Computed values

[r2SCAN linear response, mean field] double perovskite Ba2MnReO6, transition: Curie: TC^MFA (linear response) = 292 K
[PBE linear response, mean field] Co9H (I4/mmm, #139), transition: Curie: TC^MFA (linear response) = 1803 K
[r2SCAN linear response, mean field] NiCoO3 (R3, #146), transition: Curie: TC^MFA (linear response) = 356 K